| Compound | Symmetry | Case | Method | Result |
|---|---|---|---|---|
| KBSe$_4$ | C2/c | - | r2SCAN | r2SCAN gap without SOC 1.47 eV |
| LaTa$_4$O$_{12}$ | Im$\bar{3}$m | substitutional Sb on the Ta site, sublattice concentration 1/8 | MS-B86bl | DOS within ~0.4 eV of E$_F$ 0.377 states/eV per atom |
| Ag$_5$Zn$_3$ | P4/mmm | - | r2SCAN | CIE 1976 lightness 92; a* 3; yellowness (b*) 17; CIELAB chroma 17 |
| ZrPd$_2$Pt$_8$ | C2/m | - | r2SCAN | imaginary part of the interband dielectric function at 0.5 eV 151; imaginary part of the interband dielectric function at 0.75 eV 101; imaginary part of the interband dielectric function at 1 eV 73; imaginary part of the interband dielectric function at 1.25 eV 57; imaginary part of the interband dielectric function at 1.5 eV 42; imaginary part of the interband dielectric function at 2 eV 26 |